Simulation summary

Sr2LaFeO6 (Fm-3m)
functional: MACE-MPA-0 (machine-learned potential)
remark: not the ground state
unit cell volume (40 atoms): 581.4 Å³